Computed values

LiLuF4 (I41/a); LAK; volume of the unit cell (Z = 4): 277.7 Å³
RuNiGe (P4/nmm); HSE06 hybrid DFT; cell volume: 78.52 Å³; number of atoms in the cell: 6
B2 YAu (Pm3̄m); r2SCAN meta-GGA; unit cell volume (Z = 1): 46.08 Å³
K₂NaLuF₆ (I4/m); r2SCAN meta-GGA; unit cell volume: 318.2 Å³; number of atoms in the cell: 20; volume per atom: 15.91 Å³
K₂SrZn₂S₄ (C2/m); PET-MAD-S 1.6 (machine-learned potential); cell volume: 465.1 Å³; number of formula units Z: 2
Ag₂HgGeS₂Se₂ (Fmm2); WC; unit cell volume: 774.7 Å³; number of formula units Z: 4; volume per atom: 24.21 Å³
CeOF2 (Pnma); r2SCAN meta-GGA; cell volume: 217.0 Å³; number of atoms in the cell: 16; volume per atom: 13.56 Å³
Fe2GaB2 (Pmmn); r2SCAN meta-GGA; conventional cell volume: 93.80 Å³; number of formula units Z: 2
SeO₂ (selenium dioxide) (Pbcm); r2SCAN+rVV10; cell volume (Z = 4): 167.4 Å³
SrSi₆ (Cmcm); r2SCAN meta-GGA; cell volume V (Z = 4): 539.8 Å³
Al₄Se₃S₂ (C2/m); DFT-LDA; unit cell volume: 339.7 Å³; number of formula units Z: 2
Ni₂CuIn₂ (P3̄m1); DFT (PBEsol); volume of the conventional unit cell: 77.62 Å³; number of atoms in the cell: 5